Crystal & Space group & Method & Result \\
\hline
ordered Sr$_{0.1875}$Ca$_{0.8125}$ & No. 38 & r2SCAN meta-GGA & avg. Bader vol. (Sr) 34.1 Å³; avg. Bader vol. (Ca) 48.1 Å³ \\
As$_2$NiZr$_2$ & No. 194 & r2SCAN meta-GGA & avg. Bader vol. (Zr) 14.3 Å³; avg. Bader vol. (Ni) 13.4 Å³; avg. Bader vol. (As) 22.8 Å³ \\
KIn2TiBr6 & P-1 & r2SCAN+U+rVV10 & avg. Bader vol. (K) 22.0 Å³; avg. Bader vol. (In) 35.1 Å³; avg. Bader vol. (Ti) 10.3 Å³; avg. Bader vol. (Br) 37.9 Å³ \\
AgAl$_7$ & No. 69 & r2SCAN meta-GGA & avg. Bader vol. (Ag) 21.5 Å³; avg. Bader vol. (Al) 15.5 Å³ \\
Cu$_4$Dy$_3$Sn$_4$ & No. 71 & r2SCAN meta-GGA & avg. Bader vol. (Dy) 17.7 Å³; avg. Bader vol. (Cu) 16.2 Å³; avg. Bader vol. (Sn) 26.6 Å³ \\
AuMgPdZn & No. 47 & r2SCAN meta-GGA & avg. Bader vol. (Mg) 5.3 Å³; avg. Bader vol. (Pd) 20.5 Å³; avg. Bader vol. (Au) 23.4 Å³; avg. Bader vol. (Zn) 12.9 Å³ \\
Ni$_3$Pt & No. 62 & r2SCAN meta-GGA & avg. Bader vol. (Ni) 10.6 Å³; avg. Bader vol. (Pt) 16.3 Å³ \\
CaLa$_2$N$_2$ & No. 71 & r2SCAN meta-GGA & avg. Bader vol. (Ca) 15.9 Å³; avg. Bader vol. (La) 26.0 Å³; avg. Bader vol. (N) 18.6 Å³ \\
Co$_2$LaP$_2$ & No. 129 & r2SCAN meta-GGA & avg. Bader vol. (La) 18.7 Å³; avg. Bader vol. (Co) 11.9 Å³; avg. Bader vol. (P) 16.4 Å³ \\
MgIn & P4/mmm & r2SCAN meta-GGA & avg. Bader vol. (Mg) 8.2 Å³; avg. Bader vol. (In) 37.1 Å³ \\
Ba$_5$Ga$_3$ & No. 140 & r2SCAN meta-GGA & avg. Bader vol. (Ba) 36.8 Å³; avg. Bader vol. (Ga) 47.0 Å³ \\
double perovskite CoLa$_2$O$_6$Pt & - & r2SCAN+U & avg. Bader vol. (La) 17.5 Å³; avg. Bader vol. (Co) 8.6 Å³; avg. Bader vol. (Pt) 12.2 Å³; avg. Bader vol. (O) 11.7 Å³ \\